First-principles data

crystal	space group	method	remark	result
Li3IrO4	Cmmm	LDA	not the ground state; doubtful	unit cell volume 137.1 Å³; number of atoms in the cell 16; volume per atom 8.567 Å³
F4LiNiTl	I4mm, No. 107	PBEsol	-	unit-cell volume 212.4 Å³; number of formula units Z 2
B2NP	Pmm2, No. 25	GFN1-xTB (tight binding)	doubtful	unit cell volume (8 atoms) 94.25 Å³; volume per atom 11.78 Å³
HfSn3O8	Pmmm	PET-OMat-S (machine-learned potential)	-	unit cell volume (Z = 1) 151.9 Å³